First-principles data

* Hg5ZnSTe5 (P3m1, trigonal): r²SCAN+rVV10 volume of the conventional unit cell 384.5 Å³, number of formula units Z 1, volume per atom 32.04 Å³